Calculated properties

We ran r2SCAN+U on Ta<sub>2</sub>Mn<sub>4</sub>O<sub>9</sub> (P-3c1) and found that its frequency of the highest phonon mode is 781 cm⁻¹, its average phonon frequency ⟨ω⟩ is 331 cm⁻¹, its θ<sub>D</sub> (from mean phonon frequency) is 635 K, its largest phonon DOS gap is 9 cm⁻¹, its ZPVE is 61.6 meV/atom and its specific heat c<sub>v</sub> at 298 K is 0.407 J/g·K.

We ran DFT (r2SCAN) on Sc<sub>2</sub>SeS<sub>2</sub> (Immm) and found that its frequency of the highest phonon mode is 414 cm⁻¹, its highest Γ-point LO phonon wavenumber is 414 cm⁻¹, its average phonon frequency ⟨ω⟩ is 206 cm⁻¹, its θ<sub>D</sub> (from mean phonon frequency) is 394 K, its largest phonon DOS gap is 0 cm⁻¹ and its ZPVE is 38.2 meV/atom.

We ran r2SCAN+rVV10 on Al<sub>2</sub>BaTe<sub>4</sub> (P4/nbm) and found that its frequency of the highest phonon mode is 367 cm⁻¹, its highest Γ-point LO phonon wavenumber is 367 cm⁻¹, its average phonon frequency ⟨ω⟩ is 146 cm⁻¹, its θ<sub>D</sub> (from mean phonon frequency) is 280 K, its largest phonon DOS gap is 111 cm⁻¹ and its ZPVE is 27.1 meV/atom.

When platinum(II) sulfide (P4<sub>2</sub>/mmc) is calculated with DFT (r2SCAN), the frequency of the highest phonon mode is 474 cm⁻¹, the average phonon frequency ⟨ω⟩ is 248 cm⁻¹, the θ<sub>D</sub> (from mean phonon frequency) is 476 K, the largest phonon DOS gap is 132 cm⁻¹, the ZPVE is 46.1 meV/atom and the specific heat c<sub>v</sub> at 298 K is 0.190 J/g·K.